Calculated properties

InGa2O3N in R3m | hybrid DFT (HSE06) | volume per atom: 11.5 Å3/atom
LiMgBi in Cmmm | DFT (r2SCAN) | volume per atom: 30.2 Å3/atom